r2SCAN meta-GGA gives NbW2Mo (F-43m) a unit cell volume (16 atoms) of 260.0 Å³ and a volume per atom of 16.25 Å³.

PET-OMat-S (machine-learned potential) predicts that trigonal Co$_{2}$Rh (P$\bar{3}$m1) has a unit cell volume of 36.60 Å³ and a number of atoms in the cell of 3.

SevenNet-l3i5 (machine-learned potential) gives A15 tungsten a unit cell volume (8 atoms) of 131.7 Å³.

PET-OMat-S (machine-learned potential) predicts that rhombohedral InGaSbAs (R3m) has a unit cell volume (hexagonal axes) of 357.7 Å³ and a number of formula units Z of 3.

r2SCAN meta-GGA predicts that GdRb3Br6 (C2/c, no. 15) has a unit cell volume (Z = 8) of 3055 Å³.

MACE-MPA-0 (machine-learned potential) gives cubic lead metasilicate (Pm$\bar{3}$m) a unit cell volume of 53.62 Å³ and a number of atoms in the cell of 5.

DFT-LDA predicts that cubic lithium antimonide (Pm$\bar{3}$m) has a unit cell volume (Z = 1) of 68.55 Å³.

r²SCAN+rVV10 predicts that TlScS2 (P-3m1) has a unit cell volume (4 atoms) of 92.56 Å³.

r2SCAN meta-GGA gives Sn2GeSi (Pmm2) a unit cell volume of 111.4 Å³, a number of formula units Z of 1 and a volume per atom of 27.85 Å³.

SevenNet-0 (machine-learned potential) predicts that rhombohedral SnMg$_{3}$O$_{4}$ (R$\bar{3}$m) has a unit cell volume (hexagonal axes) of 264.6 Å³ and a number of formula units Z of 3.

DFT-LDA predicts that hexagonal RbTaSe$_{2}$ (P$\bar{6}$m2) has a unit cell volume (Z = 1) of 89.00 Å³.

GFN1-xTB (tight binding) predicts that trigonal Ge$_{4}$SiC$_{3}$ (P3m1) has a unit cell volume of 124.2 Å³ and a number of atoms in the cell of 8.

r2SCAN meta-GGA gives tetragonal lanthanum sulfide (I$\bar{4}$2d) a unit cell volume (80 atoms) of 2023 Å³.

DFT (PBEsol) predicts that tetragonal ordered Na$_{0.75}$Li$_{0.25}$BeSb (I4mm) has a unit cell volume of 493.9 Å³ and a number of atoms in the cell of 24.

PBE+D3(BJ) predicts that tetragonal manganese(II) iodide (P4/mmm) (remark: not the ground state) has a unit cell volume (Z = 1) of 126.6 Å³.

HSE06 hybrid DFT predicts that tetragonal MgYAu$_{2}$ (P4/mmm) has a unit cell volume (4 atoms) of 82.46 Å³.

DFT (PBEsol) gives cubic mercury telluride (F$\bar{4}$3m) a unit cell volume (8 atoms) of 276.8 Å³.

DFT-LDA gives orthorhombic Pb$_{3}$In$_{5}$ (C222) a unit cell volume of 423.4 Å³ and a number of formula units Z of 2.

DFT (PBEsol) predicts that tetragonal Ba$_{2}$FeTeO$_{6}$ (I4/mmm) has a unit cell volume of 271.4 Å³ and a number of atoms in the cell of 20.

r2SCAN meta-GGA gives Ti4NiSi4 (Pnma) a unit cell volume of 514.1 Å³, a number of atoms in the cell of 36 and a volume per atom of 14.28 Å³.

r2SCAN meta-GGA gives monoclinic Mg$_{2}$Se$_{3}$O$_{8}$ (C2/c) a unit cell volume of 751.4 Å³ and a number of formula units Z of 4.

DFT (PBEsol) gives orthorhombic SnHg$_{2}$S$_{3}$ (Immm) a unit cell volume of 253.9 Å³ and a number of atoms in the cell of 12.

HSE06 hybrid DFT gives trigonal silver gallium sulfide (P3m1) a unit cell volume of 75.76 Å³, a number of formula units Z of 1 and a volume per atom of 18.94 Å³.

HSE06 hybrid DFT gives monoclinic CoV$_{3}$P$_{4}$ (Pm) a unit cell volume of 100.2 Å³ and a number of formula units Z of 1.

DFT (PBE) gives ilmenite cadmium metastannate a unit cell volume (hexagonal axes, Z = 6) of 414.7 Å³ and a volume per atom of 13.82 Å³.

SevenNet-l3i5 (machine-learned potential) predicts that tetragonal Pt$_{3}$AuZn$_{4}$ (P4/mmm) has a unit cell volume of 120.8 Å³, a number of atoms in the cell of 8 and a volume per atom of 15.10 Å³.

DFT (PBEsol) predicts that Pb2GeSn (P3m1) has a unit cell volume (4 atoms) of 133.6 Å³.

r2SCAN meta-GGA gives trigonal ordered Ta$_{0.25}$Nb$_{0.75}$Cr$_{2}$ (P3m1) a unit cell volume (12 atoms) of 165.2 Å³.

r2SCAN meta-GGA gives SnZn2SiSb4 (I-4, no. 82) a unit cell volume of 471.5 Å³ and a number of formula units Z of 2.

r2SCAN meta-GGA predicts that orthorhombic V$_{12}$MnGe$_{3}$ (Pmmm) has a unit cell volume (16 atoms) of 210.4 Å³ and a volume per atom of 13.15 Å³.

r²SCAN+U gives rhombohedral Cs$_{2}$MnCr$_{3}$F$_{12}$ (R$\bar{3}$m) a unit cell volume (hexagonal axes) of 869.4 Å³, a number of atoms in the cell of 54 and a volume per atom of 16.10 Å³.

DFT (PBEsol) gives W8Hg (I4/mmm) a unit cell volume (Z = 2) of 290.4 Å³.